DFT results

Compound & Space group & Method & Bulk modulus [GPa] \\
\hline
tetragonal Sc2MgGa & P4/mmm & r²SCAN & 65 \\
orthorhombic Mo2O5 & Pmmn & r2SCAN+U+rVV10 & 124 \\
ZnP & Pbca & r²SCAN & 86 \\
hexagonal Ta5CN4 & P-6m2 & SevenNet-0 (machine-learned potential) & 313 \\
SiS2 & P42/nmc & r2SCAN+D3(BJ) & 37 \\
hexagonal LaNi4B & P6/mmm & r²SCAN & 155 \\
LaRuIrSi2 & I-4m2 & r²SCAN & 141 \\
orthorhombic In2SnGeP4 & Fmm2 & r²SCAN & 56 \\